DFT results

ZnMn4S8 [R-3m]
functional: r2SCAN
volume of the unit cell (hexagonal axes, 39 atoms): 728.5 Å³

HfRb2Br2Cl4 [I4/mmm]
functional: r²SCAN+rVV10
unit cell volume: 534.4 Å³
number of atoms in the cell: 18

SnZnO2 [P4mm]
functional: r²SCAN+D3(BJ)
unit cell volume (4 atoms): 67.11 Å³
volume per atom: 16.78 Å³

CoYGe [Pnma]
functional: r2SCAN
unit cell volume: 214.3 Å³
number of formula units Z: 4